[r²SCAN+rVV10 shifted to the HSE06 gap] C₅H₉N₉ [P2₁/m, no. 11]: 589 nm refractive index along an indicatrix axis inclined at 24° to a = 1.52, nb(589 nm) = 1.87, n (λ = 589 nm, E at 28° to c) = 1.88
[DFT-r2SCAN] La₄CoNi [P2₁/m, no. 11]: bare plasma frequency ωpl = 2.17 eV, RMS Fermi velocity = 2.51 ×10⁵ m/s, ρ0λ product = 28.4 ×10⁻¹⁶ Ω m², minimum plasma frequency = 1.36 eV, maximum plasma frequency = 2.95 eV, product of bulk resistivity and mean free path (ρ0λ) along the optimal axis = 16.1 ×10⁻¹⁶ Ω m²
[r²SCAN+rVV10] K₂ReBr₅Cl [I4mm, no. 107]: mean atomic volume = 29.6 Å³/atom
[r²SCAN+rVV10 with HSE06 band edges] Ba₃InSe₄Br [I4/mcm, no. 140], vacant indium site (Va_In), Δμ at the growth limit of lowest defect ΔHf: defect formation energy ΔHD,q (q = -3, EF = EV) = 6.37 eV